Simulation summary

r2SCAN+U+rVV10 run on C₆H₁₀CoO₆ (C2/c, no. 15) finished: net magnetization = 0.00 Bohr magnetons per atom
HSEsol run on Al₇Mg₁₆Ag₈SbTe₃₂ (I4̄2m, no. 121) finished: atomic volume = 31.8 A^3/atom
HSE06 run on Au₆ScY (C2/m, no. 12) finished: calculated band gap = 0.00 eV
r2SCAN run on Ti₂OTe₂ (I4/mmm, no. 139) finished: atomic volume = 23.5 A^3/atom
SevenNet-l3i5 (machine-learned potential) run on CaMnF6 (R-3), -4.5% uniaxial strain along [0001] (remark: without LO-TO splitting) finished: highest optical phonon frequency at Γ = 597 cm-1
r2SCAN run on BiSrF₅ (Pbcm, no. 57) finished: splitting of the top two valence bands = 0.00 eV
r2SCAN+rVV10 run on tetragonal Zr₅Te₄(110) deposited on tetragonal PtS(110) finished: shortest distance across the interface = 2.56 angstrom, potential step due to the interface dipole = -1.74 eV
r2SCAN+rVV10 run on Al₄As₃Sb (I4̄2m, no. 121) (remark: doubtful: it includes the strain energy of another functional's geometry) finished: configurational energy (P4̄m2 ordering taken as zero) = -1.341 meV atom⁻¹